Computed values

compound	space group	functional	net magnetic moment μ [μ_B/atom]
GaCo8Hf3	No. 160	r2SCAN	0.77